Computed values

| crystal | space group | method | result |
|---|---|---|---|
| InSbSe2Te | R3m | DFT (LDA) | volume of the unit cell (hexagonal axes) 393.7 Å³; number of formula units Z 3; volume per atom 26.25 Å³ |
| Ge4O8SnTi | P2/m | DFT-PBEsol | unit cell volume (14 atoms) 196.0 Å³; volume per atom 14.00 Å³ |
| O6PSbSr | P312 | AM05 | unit cell volume 115.6 Å³; number of formula units Z 1 |
| FI3Tl4 | Immm | r2SCAN+rVV10 | volume of the conventional unit cell (Z = 2) 604.3 Å³ |
| Ca5La | P-62m | DFT (r2SCAN) | unit cell volume (Z = 1) 255.1 Å³ |
| AlGaO3 | Cm | SevenNet-l3i5 (machine-learned potential) | conventional cell volume (Z = 4) 205.9 Å³ |
| Cs2Hg3S4 | Ibam | optB88-vdW | unit cell volume 1077 Å³; number of atoms in the cell 36; volume per atom 29.92 Å³ |
| C2GaZnZr4 | P-6m2 | SevenNet-l3i5 (machine-learned potential) | volume of the unit cell 136.9 Å³; number of atoms in the cell 8; volume per atom 17.11 Å³ |
| Ge5Si3 | Cm | PET-OMAD-S (machine-learned potential) | unit cell volume 345.5 Å³; number of atoms in the cell 16; volume per atom 21.60 Å³ |
| BeHg3Te4 | Amm2 | r2SCAN+D3(BJ) | cell volume (16 atoms) 502.7 Å³; volume per atom 31.42 Å³ |
| Cd2HgSeTe2 | Cmc21 | hybrid DFT (HSE06) | unit cell volume (24 atoms) 797.1 Å³; volume per atom 33.21 Å³ |
| B3MnV | Cmcm | DFT (r2SCAN) | unit cell volume (Z = 4) 160.2 Å³ |